Task: estimate the EAM (force field) result for AgCu2Al (#160).
Answer: volume of the unit cell (hexagonal axes) 175.4 Å³ and number of formula units Z 3

Q: What does r2SCAN give for CaAg3Sn3 (#148)?
A: The volume of the unit cell (hexagonal axes) is 991.6 Å³ and the number of formula units Z is 6.

Task: estimate the PET-OMAD-S+D3(BJ) (machine-learned potential) result for Na2HgGeS4 (#121).
Answer: volume of the unit cell (16 atoms) 383.3 Å³ and volume per atom 23.96 Å³

Task: estimate the MACE-MPA-0 (machine-learned potential) result for ScMn5Sn2C2 (#139).
Answer: volume of the unit cell 266.5 Å³ and number of atoms in the cell 20